HSE06 with spin–orbit coupling gives electrons in Ag2PdO2 (Immm) a Seebeck coefficient at 300 K (doping 1e+18 per cm³) of -419 μV/K, a Seebeck coefficient at 300 K (doping 1e+19 per cm³) of -227 μV/K, a Seebeck coefficient at 300 K (doping 1e+20 per cm³) of -76 μV/K and a Seebeck coefficient at 300 K (doping 1e+21 per cm³) of -34 μV/K.